Calculated properties

- HoO$_9$Ta$_3$ (P2$_1$/m): G0W0 with the Bethe-Salpeter equation (from r2SCAN) (remark: 4f levels left out) lowest zero-momentum exciton energy E$_X$ (G0W0/BSE) 4.73 eV, theoretical E$_b$ of the optical-gap exciton 0.67 eV